First-principles data

| crystal | space group | case | method | remark | result |
|---|---|---|---|---|---|
| BiAs0.75V0.25O4 | I41/a, #88 | disordered solid solution | r2SCAN | - | mean nearest neighbour distances (V–O) 1.72 Å; mean nearest neighbour distances (As–O) 1.70 Å |
| Ag4Zn3Ga | P4/mmm | - | r2SCAN | - | mean Bader basin volume (Ag) 17.9 Å³; mean Bader basin volume (Zn) 13.2 Å³; mean Bader basin volume (Ga) 15.9 Å³ |
| B4Yb | P4/mbm, #127 | - | r2SCAN | - | states at Fermi level with spin-orbit coupling 0.77 per eV per atom |
| O6PSrV | P21/c, #14 | at 300 K | r2SCAN | - | lattice thermal conductivity 2.2 W/(m K); isotopically pure lattice thermal conductivity 2.2 W/(m K); lattice thermal conductivity in 100 nm grains 1.8 W/(m K); lattice thermal diffusivity 0.97 mm²/s; isochoric heat capacity 2.23 MJ/(m³ K); heat capacity weighted anharmonic linewidth percent of frequency 2.3 |
| BiInS | C2/m, #12 | - | r²SCAN with spin–orbit coupling | The undoped crystal's own electrons and holes change the coefficient by 10 μV/K or more up to 10¹⁹ per cm³ at 600 K and up to 10¹⁹ at 900 K, and the second set's often at heavier doping and lower temperature too. Those values hang on the gap, and on giving electrons and holes the same relaxation time. r2SCAN usually makes a gap too narrow. HSE06 gives these bands a gap of 0.41 eV | undoped Seebeck coefficient (best conducting, 300 K) 123 μV/K; undoped Seebeck coefficient (best conducting, 600 K) 111 μV/K; undoped Seebeck coefficient (best conducting, 900 K) 105 μV/K; undoped Seebeck coefficient (second, 300 K) -278 μV/K; undoped Seebeck coefficient (second, 600 K) -224 μV/K; undoped Seebeck coefficient (second, 900 K) -206 μV/K |
| Cu2O3 | Fdd2, #43 | - | r²SCAN with spin–orbit coupling | The undoped crystal's own electrons and holes change the coefficient by 10 μV/K or more up to 10¹⁸ per cm³ at 300 K, up to 10²⁰ at 600 K and up to 10²¹ at 900 K, and the second set's often at heavier doping and lower temperature too. Those values, of which some even have their sign reversed, hang on the gap, and on giving electrons and holes the same relaxation time. r2SCAN usually makes a gap too narrow. HSE06 gives these bands a gap of 1.52 eV; The holes are so heavy that they may hop rather than move in bands, which the calculation assumes | undoped Seebeck coefficient with scattering by density of states (300 K) -711 μV/K; undoped Seebeck coefficient with scattering by density of states (600 K) -374 μV/K; undoped Seebeck coefficient with scattering by density of states (900 K) -259 μV/K |
| GaINiO6 | P-31c, #163 | - | r2SCAN | - | distance to the next valence band of its spin 0.16 eV |
| Sc4PtCu2Al | R-3m | - | r2SCAN | - | mean Bader basin volume (Sc) 11.4 Å³; mean Bader basin volume (Pt) 30.6 Å³; mean Bader basin volume (Cu) 21.4 Å³; mean Bader basin volume (Al) 23.5 Å³ |
| Ga3O14SbSi2Sr3 | P321, #150 | - | r2SCAN | - | highest polar longitudinal frequency 1032 cm-1 |
| GeHf4N2 | Cmcm, #63 | - | r2SCAN | - | bulk modulus 198 GPa |
| spinel CoMn2O4 | - | - | r²SCAN+U | - | largest spin moment within a sphere 3.33 μB; mean spin splitting in the top 1 eV of filled states 0.031 eV; mean spin splitting in the bottom 1 eV of empty states 0.015 eV; best other order less best altermagnet 0.3 meV per magnetic atom |
| BeZnHgTe3 | Cc | - | HSE06 | - | computed smallest direct gap 1.909 eV |
| Ga2Hf2Pt | P4/mbm, #127 | - | r2SCAN | - | interband ε2 (3 eV) 16; interband ε2 (5 eV) 10 |
| (001) BiOsSe surface | P21/c, #14 | 12.0 Å film | PBEsol | - | work function 4.48 eV |
| NiPt3Sc4 | Pmmm, #47 | - | r2SCAN | - | field gradient Vzz (Ni) 0.67 ×10²¹ V/m²; field gradient's asymmetry (Ni) 0.34; quadrupole coupling size (Ni) 2.64 MHz; highest NQR line (Ni) 1.35 MHz |
| B2GaV5 | I4/mcm, #140 | - | r2SCAN | - | states at the Fermi level 0.48 per eV per atom |